Calculated properties

formula	space group	method	result
Ni3CrSe4	P-43m	r2SCAN	magnitude of C<sub>Q</sub>(Cr) 1.56 MHz; highest zero-field quadrupole resonance frequency of the Cr nuclei 0.782 MHz; principal component of the electric field gradient at the selenium site -6.74 ×10²¹ V/m²; electric field gradient asymmetry η at the selenium nucleus 0.12
Al1 Cu1 Pd2	P4/mmm	r2SCAN	magnitude of C<sub>Q</sub>(Cu) 6.00 MHz; highest zero-field quadrupole resonance frequency of the Cu nuclei 3.00 MHz; principal component of the electric field gradient at the aluminum site 0.17 ×10²¹ V/m²; electric field gradient asymmetry η at the aluminum nucleus 0.00; magnitude of C<sub>Q</sub>(Al) 0.617 MHz; highest zero-field quadrupole resonance frequency of the Al nuclei 0.185 MHz
As1 O6 Rh1 Sr1	P312	r2SCAN	magnitude of C<sub>Q</sub>(O) 5.17 MHz; highest zero-field quadrupole resonance frequency of the O nuclei 1.38 MHz
Hf2Mn2Si2C	C2/m	r2SCAN	magnitude of C<sub>Q</sub>(Mn) 28.5 MHz; highest zero-field quadrupole resonance frequency of the Mn nuclei 7.82 MHz; principal component of the electric field gradient at the silicon site 2.83 ×10²¹ V/m²; electric field gradient asymmetry η at the silicon nucleus 0.41; principal component of the electric field gradient at the carbon site -2.44 ×10²¹ V/m²; electric field gradient asymmetry η at the carbon nucleus 0.32
Ir1 Ni1 Ta4	I422	r2SCAN	magnitude of C<sub>Q</sub>(Ni) 1.91 MHz; highest zero-field quadrupole resonance frequency of the Ni nuclei 0.954 MHz
Y2ScInN	P4/mmm	r2SCAN	magnitude of C<sub>Q</sub>(N) 0.143 MHz; highest zero-field quadrupole resonance frequency of the N nuclei 0.107 MHz
Sr2InSbTe5	Cmc21	r2SCAN+rVV10	magnitude of C<sub>Q</sub>(Sb) 102 MHz; highest zero-field quadrupole resonance frequency of the Sb nuclei 30.6 MHz
ZrNiPt2	I4/mmm	r2SCAN	magnitude of C<sub>Q</sub>(Ni) 24.4 MHz; highest zero-field quadrupole resonance frequency of the Ni nuclei 12.2 MHz
B4 Ta1 V1	P6/mmm	r2SCAN	magnitude of C<sub>Q</sub>(V) 1.39 MHz; highest zero-field quadrupole resonance frequency of the V nuclei 0.291 MHz; principal component of the electric field gradient at the boron site 0.18 ×10²¹ V/m²; electric field gradient asymmetry η at the boron nucleus 0.01; magnitude of C<sub>Q</sub>(B) 0.178 MHz; highest zero-field quadrupole resonance frequency of the B nuclei 0.089 MHz
Ni1 Ti1 Zn2	I4/mmm	r2SCAN	magnitude of C<sub>Q</sub>(Ni) 7.37 MHz; highest zero-field quadrupole resonance frequency of the Ni nuclei 3.68 MHz
C7H8ClNO	P21/c	r2SCAN+rVV10	magnitude of C<sub>Q</sub>(N) 0.905 MHz; highest zero-field quadrupole resonance frequency of the N nuclei 0.871 MHz; principal component of the electric field gradient at the chlorine site 2.91 ×10²¹ V/m²; electric field gradient asymmetry η at the chlorine nucleus 0.07; magnitude of C<sub>Q</sub>(Cl) 5.74 MHz; highest zero-field quadrupole resonance frequency of the Cl nuclei 2.87 MHz
Cs2KGaP2	Ibam	r2SCAN+rVV10	magnitude of C<sub>Q</sub>(K) 6.14 MHz; highest zero-field quadrupole resonance frequency of the K nuclei 3.20 MHz; principal component of the electric field gradient at the gallium site -1.15 ×10²¹ V/m²; electric field gradient asymmetry η at the gallium nucleus 0.68; magnitude of C<sub>Q</sub>(Ga) 4.74 MHz; highest zero-field quadrupole resonance frequency of the Ga nuclei 2.54 MHz